Computed values

* Er2Ni2In (P4/mbm): DFT (r2SCAN) N(E_F) 0.56 per eV per atom
* Ni2Cu3Al3 (P-1): DFT (r2SCAN) enthalpy of formation -0.36 eV per atom
* Ba3Cu2O4Cl2 (Pmma): r²SCAN+U Bader partial charge averaged over Ba sites 1.57 e, Bader partial charge averaged over Cu sites 0.98 e, Bader partial charge averaged over O sites -1.26 e, Bader partial charge averaged over Cl sites -0.81 e
* Sr3Al2MoO9 (P-3m1), neutral strontium monovacancy (site 2 of 2), 45 atoms per supercell, pure elements as reference: DFT-PBEsol ΔE_f 8.22 eV
* TlZnSbSe3 (P21/m): r²SCAN+rVV10 convex hull distance ΔE_hull 49 meV per atom, E_coh 2.98 eV per atom, mass density 6.20 g/cm^3, spin-orbit-corrected formation energy per atom -0.458 eV per atom
* NaCd4P3 (R-3m): GW (G0W0 from r²SCAN) QP weight at the VBM 0.73, quasiparticle weight at the conduction band minimum 0.75
* Ba4Pd3Zn (Pmm2): DFT (r2SCAN) real relative permittivity (n² − k²) at 633 nm -0.27, optical dielectric constant (imaginary part, 633 nm) 11
* YBiOSe2 (P4/nmm): r²SCAN+D4 enthalpy of formation -1.90 eV per atom
* YbHg (Pm-3m): DFT (r2SCAN) imaginary part of the interband dielectric function at 0.5 eV 87, imaginary part of the interband dielectric function at 0.75 eV 71, imaginary part of the interband dielectric function at 1 eV 34, imaginary part of the interband dielectric function at 1.25 eV 27, imaginary part of the interband dielectric function at 1.5 eV 14, imaginary part of the interband dielectric function at 2 eV 12
* Mg3(BO3)2 (Pnnm), 600 K: DFT (r2SCAN) κ_lat 5.9 W/m-K, κ_L (isotopically pure) 6.1 W/m-K, phonon thermal conductivity κ_ph in grains of size 100 nm 5.1 W/m-K, phononic thermal diffusivity 1.6 mm²/s, volumetric heat capacity at constant volume 3.80 MJ/(m³ K), anharmonic linewidth/frequency (heat-capacity-weighted, %) 2.8
* Rb3K2US6 (C2/m): hybrid DFT (HSE06) maximum absolute local magnetic moment on U (atomic-sphere integration) 0.27 μ_B, maximum absolute local magnetic moment on S (atomic-sphere integration) 0.23 μ_B
* Fm-3m VN(100) on F-43m ZnSe(100): r²SCAN+rVV10 (remark: this method failed a lab check: work of separation) interfacial work of separation 0.827 J m⁻²